compound & symmetry & functional & result \\
\hline
TiNb2Mo3N6 & P3m1 & GGA-PBEsol & volume of the unit cell 120.1 Å³; number of formula units Z 1; volume per atom 10.01 Å³ \\
PbCdSeTe & P3m1 & PET-OMat-S (machine-learned potential) & volume of the unit cell (Z = 1) 155.3 Å³ \\
Ga2SbS & C2/m & HISS & volume of the unit cell (8 atoms) 163.6 Å³ \\
Ga6Al2In4As3Sb9 & Cm & r²SCAN & volume of the unit cell (Z = 2) 1406 Å³ \\
V4Fe3W & Im-3m & PET-OMat-S (machine-learned potential) & volume of the unit cell (Z = 2) 203.2 Å³ \\
SrSnAs2 & I4/mcm & r²SCAN+rVV10 & volume of the unit cell (Z = 4) 413.4 Å³ \\
GaAlSbAs & I212121 & PET-MAD-S 1.6 (machine-learned potential) & volume of the unit cell (16 atoms) 413.7 Å³ \\
defect chalcopyrite HgIn2Te4 & I-4 & HSE06+D3 & volume of the unit cell (Z = 2) 466.8 Å³; volume per atom 33.34 Å³ \\
LuSF & P4/nmm & r²SCAN & volume of the unit cell 91.89 Å³; number of formula units Z 2 \\
PHF4 & Pbcm & r²SCAN+rVV10 & volume of the unit cell 283.7 Å³; number of atoms in the cell 24 \\
C6H5IO & P212121 & r²SCAN+rVV10 & volume of the unit cell 625.0 Å³; number of atoms in the cell 52 \\
NaSi3BO8 & P-1 & MS2 & volume of the unit cell 293.8 Å³; number of formula units Z 2 \\
Ca5Cu2Ga2As4S2 & R3m & r²SCAN+rVV10 & volume of the unit cell (hexagonal axes, 45 atoms) 972.4 Å³ \\
Mg3Te2Se & Immm & r²SCAN & volume of the unit cell (Z = 2) 292.5 Å³ \\
Cs4TaV3N8 & P-4m2 & GGA-PBEsol & volume of the unit cell (16 atoms) 298.7 Å³; volume per atom 18.67 Å³ \\
TlSe-type TlInS2 & I4/mcm & r²SCAN+rVV10 & volume of the unit cell (16 atoms) 404.8 Å³ \\